Computed values

Task: estimate the r²SCAN result for triclinic C11H12ClO4P (No. 2).
Answer: non-SOC r2SCAN band gap 2.74 eV

Q: What does r2SCAN+rVV10 give for amorphous Si:H (43 at.% H, 1.706 g/cm3) (remark: a learned potential made the glass; this method failed its lab check; its conductivities tend to be low)?
A: The Allen–Feldman thermal conductivity κ_AF at T = 100 K is 0.264 W/(m·K), the Allen–Feldman thermal conductivity κ_AF at T = 150 K is 0.332 W/(m·K), the Allen–Feldman thermal conductivity κ_AF at T = 200 K is 0.375 W/(m·K), the Allen–Feldman thermal conductivity κ_AF at T = 250 K is 0.402 W/(m·K), the Allen–Feldman thermal conductivity κ_AF at T = 400 K is 0.443 W/(m·K) and the Allen–Feldman thermal conductivity κ_AF at T = 500 K is 0.455 W/(m·K).

Task: estimate the HSE result for tetragonal magnesium indium selenide (No. 82).
Answer: average volume per atom 29 Å³ per atom

Q: What does HSE give for a tetragonal BaAg2GeS4(001) slab (No. 121) (terminated by a half layer of Ag, with 2 S beneath, from the bulk band edges)?
A: The surface ionization potential (IP) is 5.4 eV.